Calculated properties

With DFT-HSE06, we obtain for Ge migration by the vacancy mechanism in Y2O3 (bixbyite, on Y's site, paired with a vacancy of Y, charge -2) (remark: this method missed its lab check) a migration barrier (in all three dimensions) of 2.55 eV.
Calculations on Li hopping between interstitial positions in rutile GeO2 (q=+1) with DFT-HSE06 (remark: this method missed its lab check) yield a migration barrier (along [0 0 1]) of 0.01 eV.
With DFT-r2SCAN, we obtain for V_In-mediated Sc_In diffusion in zinc blende InP [F-43m] (q=-3) a migration barrier (in all three dimensions) of 1.61 eV and a top of the highest hop in which the guest moves of 0.77 eV.
Calculations on F hopping between interstitial positions in θ-Al2O3 (q=-1) with CCSD(T) embedded in RPA+ (remark: this method missed its lab check) yield a migration barrier (along [0 1 0]) of 0.71 eV.
Calculations on W migration by the interstitial mechanism in In2O3 [Ia-3] (bixbyite, charge +4) with DFT-HSE06 (remark: In r2SCAN a form with the displaced host atom further from the guest, or the host further rearranged, lies up to 1.2 eV below the lowest compact form; If the spin changes on the way, to 2 unpaired electrons, the barrier in r2SCAN could be as low as 1.58 eV; If the spin changes on the way, to 2 unpaired electrons, the barrier in HSE06 could be as low as 1.50 eV) yield a migration barrier (in all three dimensions) of 1.91 eV.
Calculations on Pt hopping between interstitial positions in ordered zinc blende InGaAs2 [P-4m2] (q=+1, unpaired electrons: 1) with DFT-HSE06 (remark: The search reached its limit of time before it had tried every likely hop, so a lower path is likelier than usual) yield a migration barrier (at least along [1 -1 0]) of 0.71 eV.
Calculations on V_Al-mediated Hf_Al diffusion in wurtzite AlN [P6_3mc] (q=-2) with DFT-HSE06 yield a migration barrier (in all three dimensions) of 2.93 eV and a top of the highest hop in which the guest moves of 1.12 eV.
Calculations on Sc migration by the vacancy mechanism in GaAs (zinc-blende, on Ga's site, paired with a vacancy of Ga, charge -3) with DFT-HSE06 (remark: this method missed its lab check) yield a migration barrier (in all three dimensions) of 2.07 eV.